crystal	symmetry	system	method	remark	result
Sn5Ga2La5	C2/m, monoclinic	-	r2SCAN meta-GGA	-	La 5d PDOS at EF (states/eV/La atom) 0.63; La 4f PDOS at EF (states/eV/La atom) 0.073; Ga 4s PDOS at EF (states/eV/Ga atom) 0.049; Ga 4p PDOS at EF (states/eV/Ga atom) 0.18; Sn 5s PDOS at EF (states/eV/Sn atom) 0.039; Sn 5p PDOS at EF (states/eV/Sn atom) 0.25
Hf3Ni5	Cmcm	-	r2SCAN meta-GGA	-	reflectance at 450 nm 55 %; reflectance at 550 nm 58 %; reflectance at 633 nm 59 %; reflectance at 650 nm 60 %
PdGa3Sn	P21/m	-	r2SCAN meta-GGA	-	Re(ε) at 633 nm -25; dielectric loss factor ε″ at 633 nm wavelength 38
Ta5W	P4/mmm	-	r2SCAN meta-GGA	-	(ρλ)_max (worst transport axis) 10.4 ×10⁻¹⁶ Ω m²
In6Ir4Sr	I-42m, tetragonal	-	r2SCAN meta-GGA	-	plasma energy ħω_p 2.25 eV; root-mean-square Fermi velocity 2.58 ×10⁵ m/s; resistivity–mean free path product (ρλ) 27.7 ×10⁻¹⁶ Ω m²; plasma frequency along the direction where it is lowest 2.18 eV; maximum plasma frequency 2.37 eV; best-axis ρλ 25.5 ×10⁻¹⁶ Ω m²
V5TiSb2	P-4m2, tetragonal	neutral antisite antimony on the titanium sublattice, supercell of 32 atoms	rMS-RPBEl	-	average DOS within approximately ±0.4 eV of the Fermi level 0.851 states/eV per atom
AgKRbF6	Cm, monoclinic	-	r2SCAN+SOC	-	magnetocrystalline anisotropy energy per unit volume 0.19 MJ/m³; MCA energy 0.17 meV per magnetic atom
CdZnTe2(001) [P-4m2] [zincblende (100)] with a MnGa(001) [P4/mmm] overlayer	-	-	r2SCAN+rVV10	this method failed a lab check: work of separation	work of separation (WoS) 1.35 J m-2
BaLaCrO4	I4mm	-	r2SCAN+U	without LO-TO splitting	highest phonon wavenumber at q = 0 (without LO–TO splitting) 565 1/cm
Si2SnGe	Cc, monoclinic	uniaxial ε_[001] = +2%, ε⊥ = 0	r2SCAN meta-GGA	-	computed band gap Eg 0.67 eV
La3O2F5	Pnma, orthorhombic	-	r2SCAN meta-GGA	-	electron effective mass for density of states calculations 21 mₑ; NC (300 K) 2.4e+21 cm⁻³; energy separation to the next conduction band 0.00 eV; effective hole mass 3.9 mₑ; effective hole mass for density of states calculations 9.2 mₑ; Nv at 300 K 7e+20 cm⁻³
PbZr3C	Cmcm, orthorhombic	-	TM	doubtful: it includes the strain energy of another functional's geometry	formation energy per atom -0.67 eV/atom
Al19Co6U2	C2/m, monoclinic	-	r2SCAN meta-GGA	-	number of electrons in occupied 6d states per U atom 3.1; occupied U 6d band centre relative to EF -3.00 eV; number of electrons in occupied 5f states per U atom 3.0; occupied U 5f band centre relative to EF -0.53 eV; number of electrons in occupied 3d states per Co atom 8.1; occupied Co 3d band centre relative to EF -2.05 eV
ZnNdSbO	P4/nmm, tetragonal	absolute temperature 600 K	r2SCAN meta-GGA	-	median mean free path of heat-carrying phonons 4.8 nm; median group velocity of heat-carrying phonons 2.0 km s⁻¹; median phonon lifetime (heat-carrying modes) 2.9 ps
PdBa4	P2/m, monoclinic	-	r2SCAN+rVV10	-	C44 9.6 GPa; C55 2.0 GPa; C66 8.6 GPa; C15 0.2 GPa; C25 -0.1 GPa; C35 -3.2 GPa
SnSbAs	Imm2, orthorhombic	-	r2SCAN+rVV10	-	spectral width of the indefinite-permittivity range 0.65 eV; mean interband ε″ (800–2500 nm) 32
Y2ErLi3Se6	C2/m, monoclinic	-	r2SCAN meta-GGA	-	electron effective mass for density of states calculations 1.2 mₑ; NC (300 K) 3.3e+19 cm⁻³; energy separation to the next conduction band 0.54 eV; effective hole mass 0.77 mₑ; effective hole mass for density of states calculations 2.1 mₑ; Nv at 300 K 7.8e+19 cm⁻³
Ba2LaIrO6	P42/m	-	r2SCAN meta-GGA	-	C16 8.3 GPa
TiRh7	Fm-3m	-	DFT (PBEsol)	-	bulk modulus B0 279 GPa
IrCoSi	P63/mmc, hexagonal	-	DFT (PBEsol)	-	average volume per atom 11.9 Å³ per atom
MnHfSnO6	P42nm	-	r2SCAN+U	-	rate of change of the band gap with pressure 34.5 meV/GPa; computed hydrostatic deformation potential of the gap (dE_g/dlnV) -7.53 eV; computed logarithmic volume derivative of the minimum direct bandgap -7.53 eV; normalized volume derivative of the magnetic moment, (V/M)(dM/dV) 0.60; B 219 GPa
Pt4Pd3Rh	I4/mmm, tetragonal	-	r2SCAN meta-GGA	-	mean interband ε″ (800–2500 nm) 64
Fe3Mo	P4/mmm, tetragonal	-	r2SCAN meta-GGA	-	average volume per atom 12.6 Å³ per atom
BaZnTe2O7	Ama2	holes	HSE06+SOC	-	Seebeck coefficient S at T = 300 K and doping concentration 1e+18 cm⁻³ 632 uV/K; Seebeck coefficient S at T = 300 K and doping concentration 1e+19 cm⁻³ 434 uV/K; Seebeck coefficient S at T = 300 K and doping concentration 1e+20 cm⁻³ 240 uV/K; Seebeck coefficient S at T = 300 K and doping concentration 1e+21 cm⁻³ 81 uV/K